Calculated properties

compound, space group, case, functional, average distance from the dopant site to its nearest neighbor [Å], ΔV_atom/V_atom [%]
Rb2PtC4N4, "Imma, orthorhombic", "P_N defect (2-fold site), substitution level 1/16", DFT-PBEsol, 1.574, 11.11